Calculated properties

Task: estimate the r2SCAN meta-GGA result for BaAg<sub>2</sub>Ga<sub>3</sub> (Cmcm, #63).
Answer: nearest neighbours (Ga–Ga) 2.61 Å, nearest neighbours (Ag–Ga) 2.65 Å and nearest neighbours (Ba–Ga) 3.48 Å

Q: What does BLYP give for YSO (Cmce, #64)?
A: The volume is 17.6 Å³/atom.

Task: estimate the r2SCAN meta-GGA result for TiTa2Al (P4/mmm).
Answer: electrons per atom (filled shells, Ti 3d) 2.8, band centre from the Fermi level (filled shells, Ti 3d) -1.55 eV, electrons per atom (filled shells, Ta 5d) 4.1, band centre from the Fermi level (filled shells, Ta 5d) -1.97 eV, electrons per atom (filled shells, Al 3p) 2.5 and band centre from the Fermi level (filled shells, Al 3p) -2.79 eV

Q: What does r2SCAN+rVV10+SOC give for a neutral silicon monovacancy (v<sub>Si</sub>) (next to 4 Si, 2 Ti and 2 V) in ZrTi<sub>2</sub>VSi<sub>8</sub> (Amm2, #38) (36-atom cell, from the pure elements) (remark: doubtful: it includes the strain energy of another functional's geometry)?
A: The defect formation energy is 0.74 eV.